DFT results

compound & space group & functional & remark & result & observed \\
\hline
NaCl-type SrSe & - & r2SCAN+rVV10 & - & highest phonon frequency 206 cm-1; highest longitudinal phonon frequency at gamma 206 cm-1; mean phonon frequency 120 cm-1; Debye temperature of the mean phonon frequency 231 K; widest phonon gap 0 cm-1; zero point energy 22.4 meV/atom & zone-centre LO phonon = 201 cm⁻¹ \\
C12H4F6 & #15 & r2SCAN+rVV10 & - & highest phonon frequency 3229 cm-1; highest longitudinal phonon frequency at gamma 3229 cm-1; mean phonon frequency 885 cm-1; Debye temperature of the mean phonon frequency 1698 K; widest phonon gap 1543 cm-1; zero point energy 164.6 meV/atom & - \\
CrTiTaO6 & P42nm & r2SCAN+U & - & highest phonon frequency 845 cm-1; mean phonon frequency 392 cm-1; Debye temperature of the mean phonon frequency 752 K; widest phonon gap 31 cm-1; zero point energy 72.9 meV/atom; isochoric specific heat at 298 K 0.437 J/(g K) & - \\
VCeO3 & #14 & r2SCAN+U & - & highest phonon frequency 677 cm-1; mean phonon frequency 327 cm-1; Debye temperature of the mean phonon frequency 627 K; widest phonon gap 86 cm-1; zero point energy 60.8 meV/atom; isochoric specific heat at 298 K 0.415 J/(g K) & - \\
Ca2InN & Cmcm & DFT (r2SCAN) & - & highest phonon frequency 497 cm-1; mean phonon frequency 211 cm-1; Debye temperature of the mean phonon frequency 405 K; widest phonon gap 0 cm-1; zero point energy 39.3 meV/atom; isochoric specific heat at 298 K 0.429 J/(g K) & - \\
NiBaF5 & #19 & r2SCAN+U & - & highest phonon frequency 650 cm-1; highest longitudinal phonon frequency at gamma 650 cm-1; mean phonon frequency 272 cm-1; Debye temperature of the mean phonon frequency 521 K; widest phonon gap 76 cm-1; zero point energy 50.5 meV/atom & - \\
GaCrF6 & R-3 & r2SCAN+U & - & highest phonon frequency 689 cm-1; highest longitudinal phonon frequency at gamma 685 cm-1; mean phonon frequency 326 cm-1; Debye temperature of the mean phonon frequency 626 K; widest phonon gap 33 cm-1; zero point energy 60.7 meV/atom & - \\
InMgF3 & #12 & r2SCAN+rVV10 & - & highest phonon frequency 599 cm-1; highest longitudinal phonon frequency at gamma 599 cm-1; mean phonon frequency 249 cm-1; Debye temperature of the mean phonon frequency 477 K; widest phonon gap 10 cm-1; zero point energy 46.3 meV/atom & - \\
Sn3In2S7 & #11 & DFT (r2SCAN) & - & highest phonon frequency 322 cm-1; mean phonon frequency 170 cm-1; Debye temperature of the mean phonon frequency 325 K; widest phonon gap 0 cm-1; zero point energy 31.5 meV/atom; isochoric specific heat at 298 K 0.345 J/(g K) & - \\
YP3O9 & #9 & DFT (r2SCAN) & - & highest phonon frequency 1327 cm-1; highest longitudinal phonon frequency at gamma 1327 cm-1; mean phonon frequency 524 cm-1; Debye temperature of the mean phonon frequency 1006 K; widest phonon gap 152 cm-1; zero point energy 97.5 meV/atom & - \\
BaO & P63/mmc & DFT (r2SCAN) & - & highest phonon frequency 418 cm-1; mean phonon frequency 166 cm-1; Debye temperature of the mean phonon frequency 318 K; widest phonon gap 0 cm-1; zero point energy 30.9 meV/atom; isochoric specific heat at 298 K 0.305 J/(g K) & BaO (rock salt, Fm-3m): Debye temperature = 291.6 K (298 K, from elastic constants, Hill average of single-crystal constants) \\
AlZnAgF6 & #163 & DFT (r2SCAN) & - & highest phonon frequency 657 cm-1; highest longitudinal phonon frequency at gamma 657 cm-1; mean phonon frequency 290 cm-1; Debye temperature of the mean phonon frequency 557 K; widest phonon gap 59 cm-1; zero point energy 54.0 meV/atom & - \\
MgCs2H4 & #139 & DFT (r2SCAN) & - & highest phonon frequency 1151 cm-1; highest longitudinal phonon frequency at gamma 1101 cm-1; mean phonon frequency 489 cm-1; Debye temperature of the mean phonon frequency 938 K; widest phonon gap 245 cm-1; zero point energy 90.9 meV/atom & - \\
Nd2MoO10Se2 & #2 & DFT (r2SCAN) & - & highest phonon frequency 953 cm-1; highest longitudinal phonon frequency at gamma 950 cm-1; mean phonon frequency 356 cm-1; Debye temperature of the mean phonon frequency 683 K; widest phonon gap 71 cm-1; zero point energy 66.2 meV/atom & - \\
HfBaN2 & #129 & DFT (r2SCAN) & - & highest phonon frequency 753 cm-1; highest longitudinal phonon frequency at gamma 748 cm-1; mean phonon frequency 284 cm-1; Debye temperature of the mean phonon frequency 546 K; widest phonon gap 0 cm-1; zero point energy 52.9 meV/atom & - \\
La3BiS6 & R-3 & r2SCAN+rVV10 & - & highest phonon frequency 319 cm-1; highest longitudinal phonon frequency at gamma 316 cm-1; mean phonon frequency 163 cm-1; Debye temperature of the mean phonon frequency 313 K; widest phonon gap 7 cm-1; zero point energy 30.4 meV/atom & - \\
Ga5P3Te3 & #25 & r2SCAN+rVV10 & may be too low, without LO-TO splitting & highest phonon frequency 378 cm-1 & - \\
Sc2VTe4 & Cm & r2SCAN+rVV10 & may be too low, without LO-TO splitting & highest phonon frequency 276 cm-1 & - \\
BaNO3Cl & #62 & DFT (r2SCAN) & - & highest phonon frequency 1467 cm-1; highest longitudinal phonon frequency at gamma 1467 cm-1; mean phonon frequency 428 cm-1; Debye temperature of the mean phonon frequency 821 K; widest phonon gap 487 cm-1; zero point energy 79.6 meV/atom & - \\
AsTe & P-1 & r2SCAN+rVV10 & may be too low, without LO-TO splitting & highest phonon frequency 242 cm-1 & - \\
AlMgF6 & #225 & DFT (r2SCAN) & may be too low, without LO-TO splitting & highest phonon frequency 623 cm-1 & - \\